r2SCAN meta-GGA run on NaCaTlSn (F4̄3m, No. 216) finished: cell volume V = 442.9 Å³, number of atoms in the cell = 16